DFT results

CoNiZn4 (space group Cmmm); r2SCAN; maximum spin moment within an atomic sphere: 0.89 μ_B
RhPtZn6 (space group Fmmm, no. 69); r2SCAN; width of the photon-energy range with hyperbolic dispersion: 0.00 eV; interband ε2 averaged over 800–2500 nm: 37
BaLaN4 (space group C2); r2SCAN; width of the photon-energy range with hyperbolic dispersion: 1.12 eV; interband ε2 averaged over 800–2500 nm: 8.9
disodium triselenide (space group Pnma, no. 62), phosphorus-for-selenium substitution (PSe), growth environment most conducive to this defect, lattice site 4c (0.38, 0.25, 0.2); r²SCAN with HSE06 band edges; formation energy (charge +1, Fermi level at VBM): 1.32 eV; formation energy (charge 0, Fermi level at VBM): 1.57 eV; formation energy (charge -1, Fermi level at VBM): 2.82 eV
Pd3AgB (space group Amm2, no. 38); r2SCAN; G: 28.9 GPa; modulus of elasticity: 81.6 GPa; Poisson's coefficient ν: 0.41; ρ: 10.3 g/cm³; bulk modulus: 151 GPa; universal anisotropic index: 0.88
dititanium monoxide (space group Cmcm, no. 63); vdW-DF-cx; density of states within about 0.2 eV of the Fermi energy: 0.421 states/eV per atom
PdPt8B5 (space group C2/m); r2SCAN; interband ε2 at 0.5 eV: 69; interband ε2 at 0.75 eV: 55; interband ε2 at 1 eV: 38; interband ε2 at 1.25 eV: 28; interband ε2 at 1.5 eV: 24; interband ε2 at 2 eV: 17
Sr2Pd4AuBi3 (space group P-4m2, no. 115); r²SCAN+rVV10; total DOS at the Fermi energy calculated with SOC: 0.44 per eV per atom
TlAlTe2 (space group I4/mcm, no. 140); r²SCAN+rVV10; bulk modulus: 29 GPa
tetragonal KN3 (space group I4/mcm), electrons; HSE06 with spin–orbit coupling; Seebeck coefficient S at T = 600 K and doping concentration 1e+18 cm⁻³: -620 μV/K; Seebeck coefficient S at T = 600 K and doping concentration 1e+19 cm⁻³: -422 μV/K; Seebeck coefficient S at T = 600 K and doping concentration 1e+20 cm⁻³: -235 μV/K; Seebeck coefficient S at T = 600 K and doping concentration 1e+21 cm⁻³: -114 μV/K
Mo6SbS8 (space group R-3, no. 148), (11-20) facet, terminated by a half layer of S, with a half layer of S and Mo beneath; r2SCAN; electron work function: 5.31 eV
Tl2Mn(SO4)2·6H2O (space group P21/c, no. 14); r²SCAN+U+rVV10; G: 9.0 GPa; modulus of elasticity: 24.5 GPa; Poisson's coefficient ν: 0.37; ρ: 3.80 g/cm³; bulk modulus: 29.9 GPa; universal anisotropic index: 1.4; vs measured: density 3.685 g/cm³ (Tutton salt (schönite type), single crystal, 293 K)